Simulation summary

r2SCAN meta-GGA predicts that PbTi2O5 (Pmmn) has an EFG tensor eigenvalue Vzz for Pb of -13.1 ×10²¹ V/m², a lead electric field gradient (EFG) asymmetry parameter of 0.02, an EFG tensor eigenvalue Vzz for Ti of -1.87 ×10²¹ V/m², a titanium electric field gradient (EFG) asymmetry parameter of 0.27, a size of the Ti NMR quadrupolar coupling CQ of 11.2 MHz and a highest-frequency Ti NQR line of 2.37 MHz. HSE06+SOC gives holes in the valence band of triclinic C12H12Br2CdN2O2 (P-1) (remark: The holes are so heavy that they may hop rather than move in bands, which the calculation assumes) a S (600 K, doping 1e+18 cm⁻³) of 757 μV K⁻¹, a S (600 K, doping 1e+19 cm⁻³) of 559 μV K⁻¹, a S (600 K, doping 1e+20 cm⁻³) of 360 μV K⁻¹ and a S (600 K, doping 1e+21 cm⁻³) of 160 μV K⁻¹. r2SCAN meta-GGA gives hexagonal GdNiAs (gadolinium nickel arsenide) (P6_3/mmc) a lowest ω_opt(Γ) (< 0 if imaginary) of 86.48 cm-1. DFT (PBEsol) gives cubic Ba2RhTaO6 (barium rhodium tantalum oxide) (Fm-3m) (remark: doubtful) an orientationally averaged electronic relative permittivity εr,∞ of 6.795 and a directionally averaged long-wavelength refractive index of 2.607. HSE06 hybrid DFT predicts that SrAg2F8 (I422) has an electronic dielectric constant of 2.44, a RI of 1.56, a refractive index anisotropy (Δn) of 0.064, a reflectivity below the band gap of 0.048 and an optical polarizability of 13.5 Å³ per formula unit. r2SCAN meta-GGA gives TiGa2Al (I-4m2) a size of the Al NMR quadrupolar coupling CQ of 3.88 MHz and a highest-frequency Al NQR line of 1.16 MHz. r2SCAN+U gives trigonal CsPuSnI6 (cesium plutonium tin iodide) (P312) an EFG tensor eigenvalue Vzz for I of -19.0 ×10²¹ V/m², an iodine electric field gradient (EFG) asymmetry parameter of 0.60, a size of the I NMR quadrupolar coupling CQ of 315 MHz and a highest-frequency I NQR line of 89.2 MHz. r2SCAN meta-GGA predicts that rhombohedral Cs13Rb intermetallic (R-3) has a ⟨q_Bader⟩(Cs) of 0.06 e and a ⟨q_Bader⟩(Rb) of -0.74 e. HSE06 hybrid DFT predicts that C20H16Cl4 (P-1) has a calculated Eg^dir of 4.74 eV and a calculated energy gap including spin-orbit interaction of 4.72 eV. r2SCAN+rVV10 predicts that B1 LaAs has a B/G of 1.60, a longitudinal sound velocity of 4.68 km/s, a transverse sound velocity of 2.73 km/s, a vm of 3.03 km/s, a Debye temperature TD of 292 K and a glass limit of κ_lat of 0.59 W/(m·K). r2SCAN meta-GGA predicts that Cu8TeS4 (Cm) has a density of states at the Fermi level of 0.41 per eV per atom. TPSS gives cubic BiVF6 (bismuth vanadium fluoride) (Fm-3m) a spin polarization near the Fermi level of 100 % and a largest on-site spin moment of 1.835 Bohr magnetons.